Q: What does DFT-r2SCAN give for B₆CrHf₂ (P6/mmm)?
A: The ħω_p is 3.28 eV, the square root of the mean-square Fermi velocity is 5.49 ×10⁵ m/s, the ρλ is 26.6 ×10⁻¹⁶ Ω m², the minimum unscreened plasma frequency is 3.22 eV, the ħω_p (max) is 3.40 eV and the resistivity × MFP along the best axis is 23.8 ×10⁻¹⁶ Ω m².

Q: What does DFT-r2SCAN give for Co₂Ga₃Y₂ (C2/m)?
A: The ħω_p is 2.39 eV, the square root of the mean-square Fermi velocity is 2.52 ×10⁵ m/s, the ρλ is 23.4 ×10⁻¹⁶ Ω m², the minimum unscreened plasma frequency is 2.12 eV, the ħω_p (max) is 2.58 eV and the resistivity × MFP along the best axis is 20.5 ×10⁻¹⁶ Ω m².

Q: What does DFT-r2SCAN give for Co₃Fe₂Si (Cmmm)?
A: The ħω_p is 5.22 eV, the square root of the mean-square Fermi velocity is 6.37 ×10⁵ m/s, the ρλ is 14.0 ×10⁻¹⁶ Ω m², the minimum unscreened plasma frequency is 5.20 eV, the ħω_p (max) is 5.23 eV and the resistivity × MFP along the best axis is 12.4 ×10⁻¹⁶ Ω m².

Task: estimate the DFT-r2SCAN result for In₃Ir₂Zr₃ (P6̄2m).
Answer: ħω_p 3.33 eV, square root of the mean-square Fermi velocity 5.05 ×10⁵ m/s, ρλ 23.9 ×10⁻¹⁶ Ω m², minimum unscreened plasma frequency 2.19 eV, ħω_p (max) 4.86 eV and resistivity × MFP along the best axis 11.8 ×10⁻¹⁶ Ω m²

Q: What does r2SCAN+rVV10 give for ordered AuTe₀.₅S₀.₅ (Cm)?
A: The ħω_p is 1.02 eV, the square root of the mean-square Fermi velocity is 3.39 ×10⁵ m/s, the ρλ is 176 ×10⁻¹⁶ Ω m², the minimum unscreened plasma frequency is 0.51 eV, the ħω_p (max) is 1.26 eV and the resistivity × MFP along the best axis is 123 ×10⁻¹⁶ Ω m².

Q: What does DFT-r2SCAN give for GaRh₂Sr₂ (C2/c)?
A: The ħω_p is 2.95 eV, the square root of the mean-square Fermi velocity is 4.49 ×10⁵ m/s, the ρλ is 27.1 ×10⁻¹⁶ Ω m², the minimum unscreened plasma frequency is 2.72 eV, the ħω_p (max) is 3.29 eV and the resistivity × MFP along the best axis is 22.4 ×10⁻¹⁶ Ω m².

Task: estimate the DFT-r2SCAN result for CrIr5 (P-62m).
Answer: ħω_p 4.38 eV, square root of the mean-square Fermi velocity 3.48 ×10⁵ m/s, ρλ 10.1 ×10⁻¹⁶ Ω m², minimum unscreened plasma frequency 3.98 eV, ħω_p (max) 5.08 eV and resistivity × MFP along the best axis 6.84 ×10⁻¹⁶ Ω m²

Q: What does DFT-r2SCAN give for NiRu₃Y₂ (R3̄m)?
A: The ħω_p is 3.45 eV, the square root of the mean-square Fermi velocity is 4.08 ×10⁵ m/s, the ρλ is 18.8 ×10⁻¹⁶ Ω m², the minimum unscreened plasma frequency is 1.54 eV, the ħω_p (max) is 4.08 eV and the resistivity × MFP along the best axis is 13.6 ×10⁻¹⁶ Ω m².

Q: What does r2SCAN+rVV10 give for Au₂Ba₂Sb (C2/m)?
A: The ħω_p is 1.82 eV, the square root of the mean-square Fermi velocity is 3.24 ×10⁵ m/s, the ρλ is 52.8 ×10⁻¹⁶ Ω m², the minimum unscreened plasma frequency is 1.15 eV, the ħω_p (max) is 2.14 eV and the resistivity × MFP along the best axis is 38.0 ×10⁻¹⁶ Ω m².

Task: estimate the DFT-r2SCAN result for Pd8AlSb2 (C2/m).
Answer: ħω_p 4.38 eV, square root of the mean-square Fermi velocity 5.92 ×10⁵ m/s, ρλ 16.0 ×10⁻¹⁶ Ω m², minimum unscreened plasma frequency 3.55 eV, ħω_p (max) 5.05 eV and resistivity × MFP along the best axis 13.4 ×10⁻¹⁶ Ω m²

Task: estimate the DFT-r2SCAN result for Ca₇Mg (I4/mmm).
Answer: ħω_p 3.64 eV, square root of the mean-square Fermi velocity 4.30 ×10⁵ m/s, ρλ 17.3 ×10⁻¹⁶ Ω m², minimum unscreened plasma frequency 3.39 eV, ħω_p (max) 3.75 eV and resistivity × MFP along the best axis 16.3 ×10⁻¹⁶ Ω m²

Task: estimate the DFT-r2SCAN result for InMn₈Zr₃ (P3m1).
Answer: ħω_p 1.16 eV, square root of the mean-square Fermi velocity 1.13 ×10⁵ m/s, ρλ 45.2 ×10⁻¹⁶ Ω m², minimum unscreened plasma frequency 1.12 eV, ħω_p (max) 1.25 eV and resistivity × MFP along the best axis 39.6 ×10⁻¹⁶ Ω m²

Q: What does DFT-r2SCAN give for NSi₃Zr₅ (P6₃/mcm)?
A: The ħω_p is 2.62 eV, the square root of the mean-square Fermi velocity is 3.68 ×10⁵ m/s, the ρλ is 27.4 ×10⁻¹⁶ Ω m², the minimum unscreened plasma frequency is 2.24 eV, the ħω_p (max) is 3.27 eV and the resistivity × MFP along the best axis is 19.0 ×10⁻¹⁶ Ω m².

Task: estimate the DFT-r2SCAN result for AsLi₂ (P6̄2c).
Answer: ħω_p 3.10 eV, square root of the mean-square Fermi velocity 5.82 ×10⁵ m/s, ρλ 48.6 ×10⁻¹⁶ Ω m², minimum unscreened plasma frequency 0.43 eV, ħω_p (max) 5.34 eV and resistivity × MFP along the best axis 17.7 ×10⁻¹⁶ Ω m²

Task: estimate the DFT-r2SCAN result for CrPt₂V (P4/mmm).
Answer: ħω_p 4.76 eV, square root of the mean-square Fermi velocity 4.19 ×10⁵ m/s, ρλ 9.97 ×10⁻¹⁶ Ω m², minimum unscreened plasma frequency 4.52 eV, ħω_p (max) 5.22 eV and resistivity × MFP along the best axis 8.85 ×10⁻¹⁶ Ω m²

Task: estimate the DFT-r2SCAN result for Al₂Ca₃Ge₃ (Pnma).
Answer: ħω_p 0.64 eV, square root of the mean-square Fermi velocity 3.14 ×10⁵ m/s, ρλ 399 ×10⁻¹⁶ Ω m², minimum unscreened plasma frequency 0.41 eV, ħω_p (max) 0.80 eV and resistivity × MFP along the best axis 277 ×10⁻¹⁶ Ω m²